orthorhombic Nb₃Co₅ [Cmmm, orthorhombic] by DFT-r2SCAN -> volume of the conventional unit cell 216.6 Å³, number of formula units Z 2
zinc-blende VN [F-43m, cubic] by CHGNet 0.3.0 (machine-learned potential) (remark: not the ground state) -> conventional cell volume 89.12 Å³, number of atoms in the cell 8
trigonal Y₂GeIBr [P3m1, trigonal] by DFT-PBE -> volume of the unit cell (Z = 1) 170.7 Å³
SrMnO3 [R-3m] by r2SCAN+U -> volume of the unit cell (hexagonal axes) 533.7 Å³, number of atoms in the cell 45
cubic ZrCoSn [F-43m, cubic] by DFT-r2SCAN -> unit cell volume (12 atoms) 233.4 Å³
rhombohedral CuScAl₄O₈ [R3m, rhombohedral] by AM05 -> volume of the conventional unit cell (hexagonal axes, Z = 3) 411.3 Å³, volume per atom 9.793 Å³
orthorhombic La₂GaAs [Cmcm, orthorhombic] by r2SCAN+rVV10 -> volume of the conventional unit cell 469.0 Å³, number of atoms in the cell 16, volume per atom 29.31 Å³
tetragonal LuCoBN [P4/nmm, tetragonal] by vdW-DF-cx -> unit cell volume 85.07 Å³, number of formula units Z 2
trigonal BaCdO₂ [P3₁21, trigonal] by mBEEF -> cell volume V (12 atoms) 239.7 Å³, volume per atom 19.98 Å³
MgPd2Al [Fm-3m] by MS2 -> volume of the unit cell (16 atoms) 235.3 Å³, volume per atom 14.71 Å³
orthorhombic Ac₃SnS₂ [Pmma, orthorhombic] by DFT-r2SCAN -> cell volume V (24 atoms) 784.3 Å³
tetragonal Au₄Ni [I4/mmm, tetragonal] by DFT (LDA) -> cell volume V 152.4 Å³, number of formula units Z 2
monoclinic Cu₂Nb₃O₁₀ [P2₁/c, monoclinic] by DFT-r2SCAN -> cell volume V 335.7 Å³, number of formula units Z 2
orthorhombic Ca₇In₃O₂ [Cmmm, orthorhombic] by DFT-PBEsol -> unit cell volume 552.3 Å³, number of formula units Z 2, volume per atom 23.01 Å³
orthorhombic V₂Pd₃Au₃ [Fmmm, orthorhombic] by r2SCAN+rVV10 -> cell volume (Z = 4) 500.4 Å³
hexagonal HgGaBiSe [P6₃mc, hexagonal] by r2SCAN+rVV10 -> unit cell volume 242.4 Å³, number of atoms in the cell 8